DFT results

monoclinic GaHf₂O₄ in Cm, no. 8 by r2SCAN meta-GGA => unit cell volume 399.6 Å³, number of atoms in the cell 28
monoclinic Hf₂NbO₈Ti in P2, no. 3 by MACE-MPA-0 (machine-learned potential) => unit cell volume 161.7 Å³, number of atoms in the cell 12
monoclinic C₂MoNbW₂ in Pm, no. 6 by r2SCAN meta-GGA => unit cell volume 77.00 Å³, number of formula units Z 1, volume per atom 12.83 Å³
cubic AsNbRu in F4̄3m, no. 216 by r2SCAN meta-GGA => unit cell volume 209.3 Å³, number of atoms in the cell 12
tetragonal GaN₂Sc in P4/mmm, no. 123 by DFT (PBEsol) => unit cell volume 41.87 Å³, number of formula units Z 1
orthorhombic NbRh₂ in Cmmm, no. 65 by PET-OMat-S (machine-learned potential) => unit cell volume 183.4 Å³, number of formula units Z 4
VCoGe in Pnma by r2SCAN meta-GGA => unit cell volume (12 atoms) 155.8 Å³
orthorhombic CaB₂O₄ (calcium metaborate) in Pna2₁, no. 33 by r2SCAN meta-GGA => unit cell volume (56 atoms) 496.2 Å³
tetragonal CuSe₂Tl in I4̄2d, no. 122 by r2SCAN meta-GGA => unit cell volume 412.5 Å³, number of atoms in the cell 16
tetragonal Ba₂FeNZn in P4/mmm, no. 123 by r2SCAN+rVV10 (remark: not the ground state; doubtful) => unit cell volume 116.7 Å³, number of atoms in the cell 5, volume per atom 23.35 Å³
monoclinic Br₄F₄PbSn₃ in Cm, no. 8 by r2SCAN+rVV10 => unit cell volume (24 atoms) 617.3 Å³
orthorhombic AgSrTe₃Y in Cmcm, no. 63 by DFT (PBEsol) => unit cell volume (24 atoms) 709.0 Å³